Computed values

BaWNF5 in Pmn21 by HSE06 => calculated energy gap 5.1 eV
rhombohedral Ti₂Pd₃Cu₃ in R32 by r2SCAN => calculated energy gap 0.0 eV
CaFeSi₂O₆ hedenbergite by r2SCAN+D4 => calculated energy gap 1.1 eV
trigonal B₅AlSb₃As₃ in P3m1 by HSE06 => calculated energy gap 0.0 eV
orthorhombic ordered Cd₀.₇₅Hg₀.₂₅Te in Fmm2, -0.75% uniaxial strain parallel to [110] by WC => calculated energy gap 0.3 eV [experimental value: Cd0.75Hg0.25Te (alloy, F-43m): optical gap = 1.03 eV (film, electrodeposited, annealed at 300 C, optical absorption)]
Sr2La2CoW2O12 in R-3m by PBEsol => calculated energy gap 0.0 eV
monoclinic PbSn₃S₄ in Pm by HSE06 => calculated energy gap 0.8 eV
trigonal NaTlAg₂Te₂ in P3̄m1 by HSE06 => calculated energy gap 1.1 eV
tetragonal AgCuHgGeTe₄ in I4̄, -0.8% uniaxial strain parallel to [110] by HSE06 => calculated energy gap 0.2 eV
orthorhombic Ti₄C₃O in Cmmm by r2SCAN => calculated energy gap 0.0 eV
rhombohedral YScGa₂N₄ in R3m, same cell size and shape as YScIn₂N₄ by HSE06 (remark: doubtful: a control may not isolate what it is meant to, or may not be quite as described) => calculated energy gap 1.5 eV
monoclinic Zn₂Sn₂Sb₃P in C2 by GW (G₀W₀@r2SCAN) => calculated energy gap 0.6 eV